CoIrOs$_{4}$Si$_{2}$ (space group P$\bar{4}$m2, no. 115); PET-OMat-S (machine-learned potential); unit cell volume (8 atoms) 107.6 Å³; volume per atom 13.45 Å³
Ta$_{4}$CTe$_{8}$ (space group Pbam, no. 55); r2SCAN+rVV10; unit cell volume (26 atoms) 672.6 Å³
WGe$_{2}$ (space group I4/mmm, no. 139); DFT (PBEsol); unit-cell volume (6 atoms) 89.49 Å³; volume per atom 14.91 Å³
Co$_{2}$F$_{7}$ (space group Cm, no. 8); r2SCAN+U; volume of the unit cell 235.3 Å³; number of formula units Z 2; volume per atom 13.07 Å³
Al$_{2}$CuNiZn$_{2}$Ti$_{2}$ (space group P$\bar{4}$m2, no. 115); LAK; volume of the unit cell (Z = 1) 114.1 Å³; volume per atom 14.27 Å³
alpha-PbO2-type SnO2 (space group Pbcn); DFT (r2SCAN); unit cell volume (12 atoms) 142.4 Å³
LiNaO (space group P6$_{3}$/mmc, no. 194); MACE-MPA-0 (machine-learned potential); unit-cell volume 66.11 Å³; number of formula units Z 2
InAl2GaO6 (space group Cm); r2SCAN+rVV10; cell volume V (20 atoms) 214.2 Å³